Calculated properties

[rev-vdW-DF2] graphite (C) in P63/mmc, +2.4% biaxial strain in the (0001) plane, other dimensions held: mean distance to the nearest neighbour = 1.457 Å, shortest distance from C to its first shell of neighbours = 1.457 Å, longest distance from C to its first shell of neighbours = 1.457 Å
[DFT (r2SCAN)] FeCs2H5 in C2/m: energy of formation = -0.10 eV per atom